Calculated properties

Compound & Symmetry & System & Functional & E_f [eV per atom] & experiment \\
\hline
Li2 Sn1 Te2 & P3̄m1, no. 164 & - & r2SCAN+rVV10 & -0.79 & - \\
B1 Cs1 O1 S1 & R3m, no. 160 & - & r2SCAN+rVV10 & -1.77 & - \\
MgNi & Pm-3m & no spin & DFT-r2SCAN & -0.08 & - \\
Be2 N2 U1 & P3̄m1, no. 164 & - & DFT-r2SCAN & -1.12 & - \\
wurtzite MgS & - & - & r2SCAN+rVV10 & -1.65 & MgS (Fm-3m): formation enthalpy = -347 kJ/mol (298 K) \\
Ti₂GaN MAX phase & - & - & DFT-r2SCAN & -1.31 & - \\
Au1 In1 Ta6 & Pm3̄, no. 200 & - & DFT-r2SCAN & 0.02 & - \\
PaO2(IO3) & Pmn21 & - & DFT-r2SCAN & -2.02 & - \\